{"compound": "Pd₅AuAl", "space_group": "P4/mmm", "method": "r2SCAN", "L* value": 80, "CIELAB a*": 1, "colour coordinate b*": 4, "C* value in CIELAB color space": 4}